PET-MAD-S 1.6 (machine-learned potential) predicts that Rb2K3NaF6 in C2 has a unit cell volume (24 atoms) of 474.3 Å³.

r2SCAN meta-GGA predicts that Ta5Sn in Cmmm has a volume of the unit cell (12 atoms) of 221.4 Å³.

PET-OMat-S (machine-learned potential) gives Ta3Ir3RuAl in I4/mmm a unit cell volume (32 atoms) of 496.8 Å³.

DFT-LDA predicts that K2PdClBr3 in Amm2 has a volume of the conventional unit cell (14 atoms) of 407.5 Å³ and a volume per atom of 29.11 Å³.

r2SCAN meta-GGA gives MoCu6 in P6/mcc a unit cell volume (14 atoms) of 172.6 Å³ and a volume per atom of 12.33 Å³.

DFT (PBEsol) gives Mn2Fe4CoPd5 in Pmm2 (remark: not the ground state) a cell volume V (Z = 1) of 158.1 Å³.

PET-OMat-S+D3(BJ) (machine-learned potential) predicts that AsTeBr in P63mc has a unit cell volume of 169.1 Å³, a number of atoms in the cell of 6 and a volume per atom of 28.18 Å³.

r2SCAN meta-GGA gives Ba3NbFe2S9 in P-3m1 a volume of the unit cell of 333.6 Å³ and a number of atoms in the cell of 15.

PET-OMAD-S (machine-learned potential) gives WHfN2 in P-6m2 a unit cell volume (Z = 1) of 43.09 Å³.

PET-OMat-S (machine-learned potential) gives Au2CoSnS4 in I-42m a volume of the conventional unit cell of 360.3 Å³ and a number of atoms in the cell of 16.

DFT (PBEsol) gives MgHf2In in P4/mmm a volume of the conventional unit cell (4 atoms) of 82.70 Å³ and a volume per atom of 20.67 Å³.

r2SCAN meta-GGA predicts that InBi (indium bismuthide) in Pmmn has a cell volume of 119.5 Å³ and a number of atoms in the cell of 4.